First-principles data

We ran r²SCAN shifted to the HSE06 gap + spin-orbit coupling on Bi2AuAgRb4 [#12] and found that its n (E ∥ b, λ = 589 nm) is 2.74, its refractive index at 589 nm at 11° to the c axis is 3.89 and its index of refraction at 11° to the a-axis for a wavelength of 589 nm is 4.64.

We ran r²SCAN shifted to the HSE06 gap on BeLiAs [#129] and found that its index of refraction at 589 nm for light polarized perpendicular to the c-axis is 3.21 and its refractive index along the c axis at 589 nm is 3.05.

We ran r²SCAN shifted to the HSE06 gap on IrLi3H4 [#63] and found that its real part of the refractive index for E ∥ a at 589 nm is 0.31, its n (E ∥ b, λ = 589 nm) is 2.30 and its refractive index along the c axis at 589 nm is 2.34.

We ran r²SCAN+U shifted to the HSE06 gap on SrCrSnP3O12 [#148] and found that its index of refraction at 589 nm for light polarized perpendicular to the c-axis is 1.68 and its refractive index along the c axis at 589 nm is 1.70.

When CuLaSeS [#14] is calculated with r²SCAN shifted to the HSE06 gap, the refractive index at 589 nm nearly parallel to a* is 3.14, the refractive index at 589 nm at 10° to the c axis is 3.34 and the n (E ∥ b, λ = 589 nm) is 3.35.

We ran r²SCAN+rVV10 shifted to the HSE06 gap on CoSc7I12 [R-3] and found that its index of refraction at 589 nm for light polarized perpendicular to the c-axis is 2.52 and its refractive index along the c axis at 589 nm is 2.02.

We ran r²SCAN+U shifted to the HSE06 gap on URa2K3O6 [#12] and found that its refractive index at 589 nm nearly normal to the ab plane is 1.83, its index of refraction at 4° to the a-axis for a wavelength of 589 nm is 1.89 and its n (E ∥ b, λ = 589 nm) is 1.89.

We ran r²SCAN+rVV10 shifted to the HSE06 gap on KTe2F9 [#2] and found that its index of refraction at 40° to the a-axis for a wavelength of 589 nm is 1.59, its refractive index at 589 nm at 46° to the c axis is 1.60 and its n (λ = 589 nm, E at 30° to b) is 1.65.

When tetragonal rutile VO2 is calculated with r²SCAN+U shifted to the HSE06 gap, the index of refraction at 589 nm for light polarized perpendicular to the c-axis is 3.21 and the refractive index along the c axis at 589 nm is 2.93. As measured, VO2 (P42/mnm) has a refractive index of 1.57 (film, at 1000 nm, 341 K, metallic state, at transition) and a refractive index of 2.96 (film, at 633 nm, 341 K, metallic state, at transition).

We ran r²SCAN+rVV10 shifted to the HSE06 gap on Sn3TeSeS [#11] and found that its index of refraction at 43° to the a-axis for a wavelength of 589 nm is 4.64, its refractive index at 589 nm at 26° to the c axis is 4.94 and its n (E ∥ b, λ = 589 nm) is 5.86.

When Fr2EuP2O7 [C2/c] is calculated with r²SCAN shifted to the HSE06 gap, the index of refraction at 589 nm for light polarized perpendicular to the ab-plane is 1.68, the real part of the refractive index for E ∥ a at 589 nm is 1.70 and the n (E ∥ b, λ = 589 nm) is 1.70.

When KCd4V3O12 [Cc] is calculated with r²SCAN shifted to the HSE06 gap, the refractive index at 589 nm nearly parallel to a* is 2.03, the refractive index at 589 nm at 9° to the c axis is 2.09 and the n (E ∥ b, λ = 589 nm) is 2.11.